DFT results

tetragonal Al2OsRu2Ti (No. 123), (113) slab by r²SCAN (remark: on (113), next to Al, Os and Ti) → dissociation barrier of adsorbed N2 (r2SCAN) 1.06 eV, E_a(N2(g) dissociative adsorption, r2SCAN) 0.02 eV, transition-state energy E_TS for dissociative adsorption of N2 (r²SCAN) 0.02 eV